Compound & Space group & Theory & Result \\
\hline
Cs₂Li₂ThO₄ & No. 12 & r2SCAN0 & cell volume V (Z = 2) 311.0 Å³ \\
InAlGa₂As₄ & No. 38 & hybrid DFT (HSE06) & unit cell volume (16 atoms) 388.4 Å³ \\
Zr₆N & No. 162 & DFT (r2SCAN) & cell volume V (Z = 1) 145.0 Å³; volume per atom 20.71 Å³ \\
body-centered cubic V & - & DFT-PBEsol & unit cell volume (2 atoms) 25.88 Å³ \\
SrAu₂Sn & No. 166 & DFT (LDA) & unit-cell volume (hexagonal axes) 287.7 Å³; number of atoms in the cell 12; volume per atom 23.97 Å³ \\
NaGaSe₂ & No. 43 & r2SCAN+rVV10 & unit cell volume 798.1 Å³; number of formula units Z 8 \\
SrAuGa₃ & No. 107 & DFT (LDA) & cell volume 200.0 Å³; number of formula units Z 2 \\
Mn₃Be & No. 223 & DFT (r2SCAN) & conventional cell volume 95.84 Å³; number of formula units Z 2 \\
Heusler LuCu2In & Fm-3m & DFT-PBEsol & unit cell volume (16 atoms) 268.4 Å³; volume per atom 16.78 Å³ \\
CaMg₂ & No. 194 & PET-OMAD-S (machine-learned potential) & volume of the unit cell 330.9 Å³; number of formula units Z 4 \\
MgZnGe & No. 194 & optB88-vdW & cell volume 115.3 Å³; number of formula units Z 2; volume per atom 19.22 Å³ \\
CsScCdBr₆ & No. 149 & r2SCAN+SOC & volume of the unit cell (Z = 1) 352.7 Å³ \\